Simulation summary

orthorhombic CoLaSi2 [Cmcm, orthorhombic]; r2SCAN meta-GGA; unit-cell volume (Z = 4) 286.6 Å³; volume per atom 17.91 Å³
tetragonal MoZnSr2O6; r2SCAN+rVV10; conventional cell volume (20 atoms) 245.8 Å³; volume per atom 12.29 Å³
monoclinic NpSc2Cs3Te6 [C2/m, monoclinic]; r2SCAN+rVV10; volume of the conventional unit cell (Z = 2) 895.7 Å³
Rb15Ag8Tb8CuCl48 [R3]; DFT (PBEsol); cell volume V (hexagonal axes, Z = 3) 6874 Å³; volume per atom 28.64 Å³
monoclinic CuMnAu4 [P2/m, monoclinic]; HSE06 hybrid DFT; cell volume V 99.00 Å³; number of atoms in the cell 6
monoclinic IrNb5 [C2/m, monoclinic]; DFT (PBEsol); cell volume (Z = 2) 202.4 Å³
trigonal GaBAs2 [P3m1, trigonal]; DFT (PBE); conventional cell volume 149.9 Å³; number of atoms in the cell 8; volume per atom 18.73 Å³
SrPdAu4 [P-6m2]; PET-OMat-S (machine-learned potential); volume of the conventional unit cell (6 atoms) 127.3 Å³
L12 Al3Y [Pm-3m]; SCAN; volume of the conventional unit cell 76.30 Å³; number of atoms in the cell 4
orthorhombic Ni8CoFe3 [Cmmm, orthorhombic]; HSE06 hybrid DFT; unit cell volume 268.9 Å³; number of formula units Z 2
monoclinic BaC2 [C2/c, monoclinic]; WC; cell volume 270.8 Å³; number of atoms in the cell 12; volume per atom 22.56 Å³
rhombohedral Zn4BeTe5 [R3m, rhombohedral]; DFT (PBEsol); unit-cell volume (hexagonal axes, Z = 3) 802.0 Å³
tetragonal Zn2SiS4 [I-4, tetragonal]; HSE06 hybrid DFT; unit cell volume (Z = 2) 285.0 Å³
Sb4S5 [P21]; r2SCAN+D3(BJ)-ATM; unit cell volume (Z = 2) 534.8 Å³
LiGa [Fd-3m]; r2SCAN meta-GGA; cell volume V (Z = 8) 239.2 Å³
tetragonal Pt9Fe2Cr [P4/mmm, tetragonal]; DFT (PBEsol); unit cell volume 172.7 Å³; number of atoms in the cell 12
rhombohedral Mn [R-3m, rhombohedral]; r2SCAN meta-GGA; volume of the unit cell (hexagonal axes) 93.77 Å³; number of atoms in the cell 9
monoclinic Nb3HfSi3Ge [Pm, monoclinic]; DFT (PBEsol); cell volume 127.3 Å³; number of atoms in the cell 8
LaCuAl3 [I4mm]; DFT (PBE); unit cell volume (10 atoms) 198.0 Å³
trigonal Zn2CdMg3O6 [P3m1, trigonal]; MACE-MPA-0 (machine-learned potential); unit-cell volume 125.4 Å³; number of atoms in the cell 12; volume per atom 10.45 Å³
Ag3TaS3Te [R3m]; rev-vdW-DF2; conventional cell volume (hexagonal axes) 682.8 Å³; number of formula units Z 3
triclinic C3H4OSe [P-1, triclinic]; r2SCAN+rVV10; unit cell volume (Z = 2) 214.2 Å³; volume per atom 11.90 Å³
orthorhombic GaNaSSe [I212121, orthorhombic]; r2SCAN meta-GGA; unit cell volume (Z = 4) 391.4 Å³
orthorhombic Al2In3PAs4 [Imm2, orthorhombic]; DFT (PBEsol); unit cell volume 507.3 Å³; number of formula units Z 2